DFT-r2SCAN gives YPd7Sb2 (I4/mmm) (remark: metallic, and in good metals electrons carry most of the heat) a bulk over shear modulus of 3.92, a longitudinal sound speed of 4.25 km/s, a transverse sound speed of 1.85 km/s, a mean sound speed of 2.09 km/s, a Debye temperature of 236 K and a minimum lattice thermal conductivity of 0.63 W/(m K). DFT-r2SCAN gives BiPtTeO6 (P-31c) (remark: metallic, and in good metals electrons carry most of the heat) a bulk over shear modulus of 2.72, a longitudinal sound speed of 4.96 km/s, a transverse sound speed of 2.46 km/s, a mean sound speed of 2.76 km/s, a Debye temperature of 343 K and a minimum lattice thermal conductivity of 0.96 W/(m K). DFT-r2SCAN gives Zr4Re2N (Fd-3m) (remark: metallic, and in good metals electrons carry most of the heat) a bulk over shear modulus of 2.33, a longitudinal sound speed of 5.40 km/s, a transverse sound speed of 2.82 km/s, a mean sound speed of 3.16 km/s, a Debye temperature of 365 K and a minimum lattice thermal conductivity of 0.93 W/(m K). DFT-r2SCAN predicts that monoclinic La2Pd2Au3 intermetallic (No. 12) (remark: metallic, and in good metals electrons carry most of the heat) has a bulk over shear modulus of 3.87, a longitudinal sound speed of 3.39 km/s, a transverse sound speed of 1.49 km/s, a mean sound speed of 1.68 km/s, a Debye temperature of 179 K and a minimum lattice thermal conductivity of 0.46 W/(m K). r2SCAN+rVV10 predicts that K4BeP2 (R-3m) has a bulk over shear modulus of 2.25, a longitudinal sound speed of 4.32 km/s, a transverse sound speed of 2.28 km/s, a mean sound speed of 2.55 km/s, a Debye temperature of 240 K and a minimum lattice thermal conductivity of 0.50 W/(m K). DFT-r2SCAN gives HfTiCo2Sb2 (Pm) a bulk over shear modulus of 1.75, a longitudinal sound speed of 5.38 km/s, a transverse sound speed of 3.07 km/s, a mean sound speed of 3.41 km/s, a Debye temperature of 391 K and a minimum lattice thermal conductivity of 0.95 W/(m K). DFT-r2SCAN predicts that monoclinic platinum gallium germanide Pt4Ga3Ge (No. 6) (remark: metallic, and in good metals electrons carry most of the heat) has a bulk over shear modulus of 2.66, a longitudinal sound speed of 3.72 km/s, a transverse sound speed of 1.86 km/s, a mean sound speed of 2.09 km/s, a Debye temperature of 245 K and a minimum lattice thermal conductivity of 0.64 W/(m K). DFT-r2SCAN gives orthorhombic Cs2LiLa(BO3)2 (No. 57) a bulk over shear modulus of 2.20, a longitudinal sound speed of 4.40 km/s, a transverse sound speed of 2.34 km/s, a mean sound speed of 2.62 km/s, a Debye temperature of 310 K and a minimum lattice thermal conductivity of 0.80 W/(m K).